First-principles data

DFT-r2SCAN gives SrGe2 (P4332) a unit cell volume of 307.8 Å³, a number of formula units Z of 4 and a volume per atom of 25.65 Å³.
DFT-r2SCAN gives trigonal Sc3C2I (P-3m1, trigonal) a unit cell volume of 102.5 Å³ and a number of atoms in the cell of 6.
DFT-r2SCAN gives monoclinic AgKO2 (P2/m, monoclinic) a unit cell volume (4 atoms) of 62.67 Å³ and a volume per atom of 15.67 Å³.
DFT-PBEsol predicts that scheelite-type lutetium vanadate has a unit cell volume of 269.7 Å³ and a number of atoms in the cell of 24.
DFT-PBEsol predicts that orthorhombic Al2NiY (Cmcm, orthorhombic) has a unit cell volume of 277.6 Å³ and a number of atoms in the cell of 16.
DFT-PBE predicts that monoclinic Ca4PNbS8 (C2/m, monoclinic) has a unit cell volume of 637.2 Å³ and a number of formula units Z of 2.
DFT-PBEsol predicts that GaAlB2As2P2 (Pm) has a unit cell volume (8 atoms) of 134.6 Å³.
r2SCAN+rVV10 predicts that Rb2LiAlH6 (R-3m) has a unit cell volume (hexagonal axes) of 791.4 Å³ and a number of atoms in the cell of 60.
DFT-r2SCAN gives trigonal Nb2CuCS2 (P3m1, trigonal) a unit cell volume (Z = 1) of 88.08 Å³.
DFT-r2SCAN predicts that Zr4CoGe3 (Pm) has a unit cell volume (8 atoms) of 147.5 Å³.
DFT-PBEsol gives orthorhombic CdGePSb (I212121, orthorhombic) a unit cell volume (Z = 4) of 421.0 Å³.
r2SCAN+rVV10 predicts that rhombohedral Bi2Ag3Cs3 (R-3m, rhombohedral) has a unit cell volume (hexagonal axes) of 895.9 Å³, a number of formula units Z of 3 and a volume per atom of 37.33 Å³.
DFT-r2SCAN gives hexagonal BiHgNa (P63/mmc, hexagonal) a unit cell volume (6 atoms) of 190.1 Å³ and a volume per atom of 31.68 Å³.
PET-MAD-S 1.6 (machine-learned potential) predicts that monoclinic Pb2SnHg3As3Sb3 (Cm, monoclinic) has a unit cell volume (Z = 2) of 779.3 Å³.
r2SCAN+rVV10 predicts that half-Heusler SnPtHf has a unit cell volume of 252.8 Å³ and a number of atoms in the cell of 12.
DFT-r2SCAN predicts that Ca3Pt2Ga2 (Pbcm) has a unit cell volume of 625.2 Å³ and a number of formula units Z of 4.
DFT-r2SCAN predicts that KInI4 (I-4) has a unit cell volume of 598.0 Å³ and a number of formula units Z of 2.
PET-MAD-S 1.6 (machine-learned potential) predicts that monoclinic Al5GaP3As3 (Cm, monoclinic) has a unit cell volume of 520.3 Å³ and a number of formula units Z of 2.
DFT-r2SCAN predicts that cubic HgLu3C (Pm-3m, cubic) has a unit cell volume (5 atoms) of 106.2 Å³.
PET-OMat-S (machine-learned potential) gives tetragonal argentic oxide a unit cell volume of 447.6 Å³ and a number of formula units Z of 16.
r2SCANh gives MgCd7Be8O16 (I-4) a unit cell volume (64 atoms) of 647.7 Å³ and a volume per atom of 10.12 Å³.
r2SCAN+D3(BJ) predicts that KNaZnO2 (C2/c) has a unit cell volume of 292.9 Å³ and a number of formula units Z of 4.
DFT-HSE06 predicts that MoIr4Al3 (P4/mmm) has a unit cell volume of 111.3 Å³, a number of formula units Z of 1 and a volume per atom of 13.92 Å³.
DFT-r2SCAN gives Al4Se4TeS (Pmm2) a unit cell volume of 560.9 Å³ and a number of formula units Z of 2.
DFT-PBE predicts that orthorhombic AlGaAs2 (Pmn21, orthorhombic) has a unit cell volume of 189.2 Å³, a number of formula units Z of 2 and a volume per atom of 23.66 Å³.
DFT-PBEsol gives orthorhombic PtNb3Ta2 (Cmmm, orthorhombic) a unit cell volume (Z = 2) of 204.6 Å³.
GFN1-xTB (tight binding) predicts that GaAl4P5 (Cm) has a unit cell volume of 432.4 Å³ and a number of formula units Z of 2.
r2SCANh gives monoclinic Bi2Ba8P3I (C2, monoclinic) a unit cell volume of 1088 Å³, a number of formula units Z of 2 and a volume per atom of 38.85 Å³.
SevenNet-0+D3(BJ) (machine-learned potential) gives CuAu-ordered AlGaN2 a unit cell volume of 43.80 Å³ and a number of formula units Z of 1.
DFT-r2SCAN gives rhombohedral Rh2Ge3Te3 (R-3, rhombohedral) a unit cell volume (hexagonal axes, 96 atoms) of 2181 Å³.
DFT (LDA) gives tetragonal Bi4HfSrSb2 (P-4m2, tetragonal) a unit cell volume of 223.4 Å³ and a number of atoms in the cell of 8.
DFT-PBEsol predicts that Zr2NbCN2 (P3m1) has a unit cell volume of 69.52 Å³, a number of formula units Z of 1 and a volume per atom of 11.59 Å³.